At the MACE-MPA-0 (machine-learned potential) level, monoclinic Co1 Nb1 O6 Ta1 in Cm, no. 8 shows a cell volume V (Z = 2) of 230.0 Å³.